Simulation summary

compound, symmetry, theory, result
La3CSe2, "C2/c, no. 15", r2SCAN+rVV10, ρλ figure of merit along the worst transport axis 31.3 ×10⁻¹⁶ Ω m²
V3PdAg, I4mm, r2SCAN, ρλ figure of merit along the worst transport axis 28.4 ×10⁻¹⁶ Ω m²
CaYPd6, "P-6m2, no. 187", r2SCAN, ρλ figure of merit along the worst transport axis 21.3 ×10⁻¹⁶ Ω m²
Sc6FeRh5, "Immm, no. 71", r2SCAN, ρλ figure of merit along the worst transport axis 25.9 ×10⁻¹⁶ Ω m²
Cu5Au6Ga, "Immm, no. 71", r2SCAN, ρλ figure of merit along the worst transport axis 9.20 ×10⁻¹⁶ Ω m²
Y2ZrPd3Al3, "Amm2, no. 38", r2SCAN, ρλ figure of merit along the worst transport axis 33.0 ×10⁻¹⁶ Ω m²
CaLaN4, "C2, no. 5", r2SCAN, ρλ figure of merit along the worst transport axis 29.3 ×10⁻¹⁶ Ω m²
YNbNi10, "Pmmm, no. 47", r2SCAN, ρλ figure of merit along the worst transport axis 19.3 ×10⁻¹⁶ Ω m²; current spin polarisation P 1 %
La2Pd2Sn, "Immm, no. 71", r2SCAN, ρλ figure of merit along the worst transport axis 47.2 ×10⁻¹⁶ Ω m²
CaSc2MgZn4, "R-3m, no. 166", r2SCAN, ρλ figure of merit along the worst transport axis 14.1 ×10⁻¹⁶ Ω m²
SrAu3Al3, "P2_1/m, no. 11", r2SCAN, ρλ figure of merit along the worst transport axis 34.0 ×10⁻¹⁶ Ω m²
La5In3, "I4/mcm, no. 140", r2SCAN, ρλ figure of merit along the worst transport axis 51.0 ×10⁻¹⁶ Ω m²; current spin polarisation P 13 %
Ni6Pt5Ga, Immm, r2SCAN, ρλ figure of merit along the worst transport axis 12.2 ×10⁻¹⁶ Ω m²; current spin polarisation P 53 %
Ba2Au3Sn4Sb, "P-4m2, no. 115", r2SCAN, ρλ figure of merit along the worst transport axis 97.4 ×10⁻¹⁶ Ω m²
BaYPt2P2, "P-3m1, no. 164", r2SCAN, ρλ figure of merit along the worst transport axis 858 ×10⁻¹⁶ Ω m²
ScTiNi2H6, Amm2, r2SCAN, ρλ figure of merit along the worst transport axis 22.5 ×10⁻¹⁶ Ω m²